Computed values

With r2SCAN, we obtain for amorphous Zr-Fe alloy (28 at.% Fe, balance Zr) (remark: a learned potential made the glass; this method failed its lab check) a vibrational thermal conductivity at room temperature of 0.63 W/m·K.
Calculations on amorphous Fe-Nb-Ta alloy (14 at.% Nb and 13 at.% Ta, balance Fe) with r2SCAN (remark: a learned potential made the glass; some cells are partly ordered; this method failed its lab check) yield a vibrational thermal conductivity at room temperature of 0.65 W/m·K.